DFT results

We ran r2SCAN+U on CaNi₃(CO₃)₄ (R32, rhombohedral) (at 600 K) and found that its lattice thermal conductivity is 1.8 W/(m K), its isotopically pure lattice thermal conductivity is 1.8 W/(m K), its lattice thermal conductivity in 100 nm grains is 1.7 W/(m K), its lattice thermal diffusivity is 0.51 mm²/s and its isochoric heat capacity is 3.42 MJ/(m³ K).
We ran DFT (r2SCAN) on Hf₂PdPt₃ (P4mm, tetragonal) and found that its states at the Fermi level is 0.55 per eV per atom.
When Y₄Sb₂PSe (P2/m, monoclinic) is calculated with r2SCAN+rVV10, the field gradient Vzz (P) is -0.78 ×10²¹ V/m², the field gradient's asymmetry (P) is 0.41, the field gradient Vzz (Se) is -2.96 ×10²¹ V/m² and the field gradient's asymmetry (Se) is 0.32.
We ran PET-MAD-S 1.6 (machine-learned potential) on LaAuZn2Ge (Fmm2) and found that its volume is 20.0 Å³/atom.
We ran DFT (r2SCAN) on Ra₂Lu(BO₃)₂Cl (P2₁/m, monoclinic) and found that its electrons per atom (filled shells, O 2p) is 5.0, its band centre from the valence band top (filled shells, O 2p) is -2.43 eV, its electrons per atom (filled shells, Cl 3p) is 5.8 and its band centre from the valence band top (filled shells, Cl 3p) is -2.28 eV.
When C₃H₉F₆N₃O₂V₂ (P222₁, orthorhombic) is calculated with r2SCAN+U+rVV10, the field gradient Vzz (V) is -3.70 ×10²¹ V/m², the field gradient's asymmetry (V) is 0.92, the quadrupole coupling size (V) is 4.65 MHz, the highest NQR line (V) is 0.905 MHz, the field gradient Vzz (O) is -2.62 ×10²¹ V/m² and the field gradient's asymmetry (O) is 0.29.
When Fe2Co2Al (R-3m) is calculated with DFT (r2SCAN), the shear modulus is 106 GPa and the Young's modulus is 267 GPa.
When the (0001) ilmenite-type NiMnO₃ surface (Ni-terminated, with 3 O beneath) is calculated with r2SCAN+U, the tensile surface stress averaged over directions is -0.9 N/m.
We ran r2SCAN+rVV10 on α-germanium monosulfide and found that its specific heat at 300 K is 0.444 J/(g K).
We ran DFT (r2SCAN) on Ca₃Zr₃WN₈ (R3̄m, rhombohedral) and found that its cohesive energy with spin-orbit coupling is 6.07 eV/atom.
When Ag5Al4 (P63/mcm) is calculated with PET-MAD-S 1.6 (machine-learned potential), the energy relative to the P-1 structure is 64.45 meV/atom.
We ran DFT (r2SCAN) on wolframite-type scandium tantalate and found that its rms displacement along one axis at 298 K (Sc) is 0.068 Å, its rms displacement along one axis at 298 K (Ta) is 0.058 Å and its rms displacement along one axis at 298 K (O) is 0.075 Å.